Calculated properties

roquesite (InCuS$_{2}$); the relaxation of a second structure type (r2SCAN+rVV10); ΔE$_{g}$ (DFT) for the transition to the α-NaFeO$_{2}$-type phase -0.36 eV; volume change on transformation to the α-NaFeO$_{2}$-type structure -16.8 %